Computed values

SrCaCuO3 (No. 12) was studied in r2SCAN, where its elastic constant (C44) equals 49.2 GPa, its elastic constant (C55) equals 55.7 GPa, its elastic constant (C66) equals 89.4 GPa, its elastic constant (C15) equals 22.7 GPa, its elastic constant (C25) equals 14.6 GPa and its elastic constant (C35) equals -5.0 GPa. Within r²SCAN+rVV10, Cu2HfSe3 (No. 11) is found to have an elastic constant (C11) of 35.3 GPa, an elastic constant (C12) of 18.5 GPa, an elastic constant (C13) of 21.1 GPa, an elastic constant (C22) of 129 GPa, an elastic constant (C23) of 25.3 GPa and an elastic constant (C33) of 74.1 GPa. YCoAl4 (No. 63) was studied in r2SCAN, where its elastic constant (C11) equals 198 GPa, its elastic constant (C12) equals 42.3 GPa, its elastic constant (C13) equals 76.5 GPa, its elastic constant (C22) equals 188 GPa, its elastic constant (C23) equals 59.9 GPa and its elastic constant (C33) equals 156 GPa. YFe2B2 (P-1) was studied in r2SCAN, where its elastic constant (C24) equals 9.3 GPa, its elastic constant (C25) equals 6.4 GPa, its elastic constant (C26) equals -19.3 GPa, its elastic constant (C34) equals 19.8 GPa, its elastic constant (C35) equals -8.7 GPa and its elastic constant (C36) equals 13.0 GPa.